DFT results

[HSE06] SiC (silicon carbide), manganese interstitial migration, 3C, 2+ charge state, unpaired electrons: 5 (remark: this method missed its lab check): migration energy E_m for 3D transport = 2.53 eV